Simulation summary

compound & symmetry & theory & unit-cell volume [Å³] & number of formula units Z \\
\hline
Li$_2$Pd$_3$Sr & #191 & SCAN & 104.6 & 1 \\